Simulation summary

## orthorhombic BiCu5Pd6 [Cmmm]
r2SCAN results
mean Bader charge (Pd): -0.29 e
mean Bader charge (Cu): 0.22 e
mean Bader charge (Bi): 0.61 e

## tetragonal InZr2Sc [I4/mmm]
r2SCAN results
mean Bader charge (Sc): 1.16 e
mean Bader charge (Zr): 0.24 e
mean Bader charge (In): -1.64 e

## monoclinic Y4La3Te8 [C2/m]
r²SCAN+rVV10 results
mean Bader charge (La): 1.53 e
mean Bader charge (Y): 1.72 e
mean Bader charge (Te): -1.43 e

## tetragonal Mg6SrSi2 [P4/mmm]
r2SCAN results
mean Bader charge (Sr): 1.36 e
mean Bader charge (Mg): 0.57 e
mean Bader charge (Si): -2.38 e

## tetragonal Fe4Mn3 [I4/mmm]
r2SCAN results
mean Bader charge (Mn): 0.20 e
mean Bader charge (Fe): -0.15 e

## trigonal Pt2Mg3 [P-3m1]
r2SCAN results
mean Bader charge (Mg): 1.57 e
mean Bader charge (Pt): -2.35 e

## orthorhombic AlEuH5 [P2_12_12_1]
r2SCAN results
mean Bader charge (Eu): 1.49 e
mean Bader charge (Al): 2.35 e
mean Bader charge (H): -0.77 e

## tetragonal Pt5ZrMg4 [P4/mmm]
r2SCAN results
mean Bader charge (Mg): 1.62 e
mean Bader charge (Zr): 1.61 e
mean Bader charge (Pt): -1.62 e